Computed values

[r²SCAN] Ni2Sn3 [P-3m1]: frequency of the lowest Γ-point optical mode (negative values denote imaginary frequencies) = 68.63 1/cm
[r²SCAN] La2SnS5 [Pbam], at 300 K: 3rd-order/2nd-order force ratio in percent for thermal displacements with classical statistics = 17, percentage of the inverse lifetime of heat-carrying phonons due to four-phonon collisions = 9, percentage contribution of tunneling to thermal conductivity = 9
[r²SCAN] BaPtSi3 [I4mm], -1.5% (001) biaxial strain: mean atomic volume = 19 Å^3/atom
[HSE06] Si2N2O (disilicon dinitride oxide) [Cmc21], point defect O_N (remark: some electrons of O_N(-3) may be the host's own): metastable (−2/−3) defect level above the top of the valence band = 6.01 eV, metastable (−2/−3) defect level below the bottom of the conduction band = 0.60 eV
[r²SCAN+rVV10] HgUO2(TeO3)2 [C2/m]: effective mass of holes at 29° to the ab-plane normal = 0.74 m_0, hole mass along an axis tilted 10° from [10−1] = 2.0 m_0, hole effective mass along [010] = 2.1 m_0
[r²SCAN+rVV10] C4H8N2OS [P21/c]: bulk/shear modulus ratio = 3.29, speed of longitudinal sound waves = 3.64 km/s, transverse acoustic velocity = 1.69 km/s, Debye-averaged speed of sound = 1.90 km/s, T_Debye = 268 K, κL,min = 0.87 W m⁻¹ K⁻¹
[r²SCAN+rVV10] K2B2Se7 [C2/c]: K 3p electron count per atom (filled states) = 6.0, K 3p-band center vs. VBM (occupied states) = -13.37 eV, B 2p electron count per atom (filled states) = 2.4, Se 4p electron count per atom (filled states) = 4.3, Se 4p-band center vs. VBM (occupied states) = -2.59 eV
[r²SCAN] Sr3(PO4)2 (strontium orthophosphate) [Cmce]: ΔE(VB1–VB2) = 0.00 eV
[r²SCAN+rVV10] P4S6 [P21/m]: CBM effective mass = 1.00 m_0
[r²SCAN] Ti4Nb2Ga3C3 [C2/c]: electric field gradient (EFG) Vzz at niobium nuclei = 4.28 ×10²¹ V/m², ηQ(Nb) = 0.15, magnitude of CQ(Nb) = 33.1 MHz, highest Nb NQR frequency = 5.51 MHz
[r²SCAN+rVV10] C8H10N4O2 [P-1]: C 2p electron count per atom (filled states) = 2.8, C 2p-band center vs. VBM (occupied states) = -5.23 eV, H 1s electron count per atom (filled states) = 0.7, H 1s-band center vs. VBM (occupied states) = -5.75 eV, O 2p electron count per atom (filled states) = 4.4, O 2p-band center vs. VBM (occupied states) = -3.79 eV
[r²SCAN] scheelite lithium yttrium fluoride, at T = 300 K: lattice thermal conductivity κL = 5.7 W m⁻¹ K⁻¹, κL (isotopically pure) = 5.7 W m⁻¹ K⁻¹, lattice thermal conductivity including grain-boundary scattering (100 nm grains) = 4.0 W m⁻¹ K⁻¹, lattice contribution to the thermal diffusivity = 2.0 mm²/s, CV per unit volume = 2.91 MJ/(m³ K), heat-capacity-weighted anharmonic phonon linewidth as a percentage of frequency = 2.1; vs experiment: thermal conductivity 6 W/(m K) (single crystal)